At the DFT-r2SCAN level, U2NpHfN4 in P2/m shows a states at Fermi level with spin-orbit coupling of 0.67 per eV per atom.

According to DFT-r2SCAN, LaMg2Ir2 in #139 has a states at Fermi level with spin-orbit coupling of 0.49 per eV per atom and a cohesive energy with spin-orbit coupling of 4.51 eV/atom.

At the DFT-r2SCAN level, Mg6IrAg2 in #164 shows a states at Fermi level with spin-orbit coupling of 0.37 per eV per atom.

At the r2SCAN+rVV10 level, Ag3Po2Cl2 in #12 shows a states at Fermi level with spin-orbit coupling of 0.32 per eV per atom.

At the DFT-r2SCAN level, Ca3Ce2PaP6 in #12 shows a states at Fermi level with spin-orbit coupling of 0.87 per eV per atom.

At the DFT-r2SCAN level, Hf2TiInC in #123 shows a states at Fermi level with spin-orbit coupling of 0.58 per eV per atom.

At the DFT-r2SCAN level, AcFeCoB2 in #119 shows a states at Fermi level with spin-orbit coupling of 0.37 per eV per atom.

At the DFT-r2SCAN level, LaIr2P2 in #129 shows a states at Fermi level with spin-orbit coupling of 0.41 per eV per atom and a cohesive energy with spin-orbit coupling of 5.80 eV/atom.